DFT results

| Crystal | Symmetry | System | Method | Maximum distance from Hf to its first-shell neighbors [angstrom] | Average lateral strain [%] |
|---|---|---|---|---|---|
| orthorhombic ordered Hf₀.₅Ti₀.₅PdW | Imm2 | ε_[010] = +0.75%, uniaxial | r2SCAN | 3.278 | -0.201 |